Computed values

## BeSn(PO4)2 (space group C2)
DD-RSH-CAM with spin-orbit coupling results
computed DD-RSH-CAM direct–fundamental gap difference Eg,dir − Eg: 0.06 eV

## In2GaAlSe4 (space group P3m1)
DD-RSH-CAM with spin-orbit coupling results
computed DD-RSH-CAM direct–fundamental gap difference Eg,dir − Eg: 0.00 eV

## Sc2O2Se (space group P-3m1)
DD-RSH-CAM with spin-orbit coupling results
computed DD-RSH-CAM direct–fundamental gap difference Eg,dir − Eg: 0.63 eV

## ZnBe2Se3 (space group P3m1)
DD-RSH-CAM with spin-orbit coupling results
computed DD-RSH-CAM direct–fundamental gap difference Eg,dir − Eg: 0.77 eV

## BeGaBSe4 (space group I-4)
DD-RSH-CAM with spin-orbit coupling results
computed DD-RSH-CAM direct–fundamental gap difference Eg,dir − Eg: 0.05 eV

## Al2GeSe (space group I-42d)
DD-RSH-CAM with spin-orbit coupling results
computed DD-RSH-CAM direct–fundamental gap difference Eg,dir − Eg: 0.12 eV

## Na2ZrS3 (space group C2/m)
DD-RSH-CAM with spin-orbit coupling results
computed DD-RSH-CAM direct–fundamental gap difference Eg,dir − Eg: 0.16 eV

## Cs4WS5 (space group P21/m)
DD-RSH-CAM with spin-orbit coupling results
computed DD-RSH-CAM direct–fundamental gap difference Eg,dir − Eg: 0.00 eV

## Mg2Si (space group Fm-3m)
DD-RSH-CAM results
computed DD-RSH-CAM direct–fundamental gap difference Eg,dir − Eg: 1.87 eV

## titanium trisulphide (space group P21/m)
DD-RSH-CAM results
computed DD-RSH-CAM direct–fundamental gap difference Eg,dir − Eg: 0.03 eV

## Cd5P2I4 (space group Cm)
DD-RSH-CAM with spin-orbit coupling results
computed DD-RSH-CAM direct–fundamental gap difference Eg,dir − Eg: 0.00 eV